Calculated properties

Crystal  Space group  Method  Result
Au₂ZnIn₂Se₄S  No. 8  PBEsol  conventional cell volume 505.7 Å³; number of atoms in the cell 20
Al₃BN₂P₂  No. 115  r2SCAN  conventional cell volume 102.8 Å³; number of formula units Z 1; volume per atom 12.85 Å³
La₂Au₃Sn₆  No. 107  r2SCAN  unit cell volume 571.6 Å³; number of formula units Z 2
γ-H₄NBr  No. 129  r2SCAN+D3(BJ)  unit cell volume 129.9 Å³; number of atoms in the cell 12
Ba₂Cu₂BiS₅  No. 12  r2SCAN+D3(BJ)-ATM  cell volume V (Z = 2) 466.0 Å³; volume per atom 23.30 Å³
CaMg15Si8  Pm  r2SCAN  unit cell volume 478.8 Å³; number of formula units Z 1; volume per atom 19.95 Å³
ScHfTaO₆  No. 102  HSE06  unit cell volume 217.1 Å³; number of atoms in the cell 18; volume per atom 12.06 Å³
NiAs-type aluminum arsenide  No. 194  PBEsol  volume of the unit cell 72.33 Å³; number of formula units Z 2; volume per atom 18.08 Å³
lanthanum copper oxyselenide  No. 129  RPBE  volume of the conventional unit cell (Z = 2) 152.3 Å³
Zr3Ni  Pm-3n  PBEsol  unit cell volume (8 atoms) 150.1 Å³
Pb4Ge3Sn  R3m  PBEsol  unit-cell volume (hexagonal axes) 793.4 Å³; number of atoms in the cell 24; volume per atom 33.06 Å³
V₃W₃Si₂  No. 155  r2SCAN  unit cell volume (hexagonal axes, 24 atoms) 329.8 Å³
KScHf2O6  Amm2  r2SCAN  cell volume V (20 atoms) 272.5 Å³; volume per atom 13.63 Å³
W2CSi  R-3m  r2SCAN  cell volume (hexagonal axes) 150.6 Å³; number of atoms in the cell 12
BaAg2IrBr8  P-1  r2SCAN+rVV10  conventional cell volume (Z = 1) 339.6 Å³; volume per atom 28.30 Å³
cobalt trifluoride  No. 167  MACE-MPA-0 (machine-learned potential)  unit cell volume (hexagonal axes, Z = 6) 321.1 Å³